When CdHfO₃ (R32, #155) is calculated with r2SCAN meta-GGA, the magnetic moment is 0.00 μB/formula unit.
When Cu₃AsTe₃Se (R3m, #160) is calculated with r2SCAN meta-GGA, the magnetic moment is 0.00 μB/formula unit.
When U₂PN₂ (I4/mmm, #139) is calculated with PBEsol+SOC (remark: doubtful; another spin order may be lower), the magnetic moment is 1.34 μB/formula unit.
We ran HSE12s on Pu₂AsP (P4/mmm, #123) (remark: another spin order may be lower) and found that its magnetic moment is 9.96 μB/formula unit.
When KGeOsO₅ (C2/c, #15) is calculated with r2SCAN meta-GGA, the magnetic moment is 0.00 μB/formula unit.
We ran r2SCAN meta-GGA on NiPd₆Bi₄Te₄ (P3m1, #156) (remark: the magnetic order is undecided) and found that its magnetic moment is 0.00 μB/formula unit.
When HfCrIr₆ (P4/mmm, #123) is calculated with r2SCAN-L (remark: another spin order may be lower), the magnetic moment is 0.81 μB/formula unit.
We ran r2SCAN+D3(BJ) on VSnSe4 (P-1) (remark: another spin order may be lower) and found that its magnetic moment is 1.12 μB/formula unit.
We ran PBEsol+SOC on ZrV₃Ru₄ (P4/mmm, #123) (remark: another spin order may be lower) and found that its magnetic moment is 1.83 μB/formula unit.
When Ga₂SiS₅ (C2/m, #12) is calculated with r2SCAN+rVV10, the magnetic moment is 0.00 μB/formula unit.
When Fe2Au3Ni3 (P-4m2) is calculated with DFT (PBE) (remark: another spin order may be lower), the magnetic moment is 8.26 μB/formula unit.
When YNi₂ScO₆ (R3, #146) is calculated with HSE06 hybrid DFT, the magnetic moment is 0.00 μB/formula unit.
When Pb₄Te₃S (Pm-3m, #221) is calculated with r2SCAN+rVV10, the magnetic moment is 0.00 μB/formula unit.
When InTi3N5 (Cm) is calculated with r2SCAN meta-GGA, the magnetic moment is 0.00 μB/formula unit.
When KSc(C₂O₄)₂·2H₂O (P6₂22, #180) is calculated with r2SCAN+rVV10, the magnetic moment is 0.00 μB/formula unit.
When calcite-type ScBO₃ is calculated with r2SCAN meta-GGA, the magnetic moment is 0.00 μB/formula unit.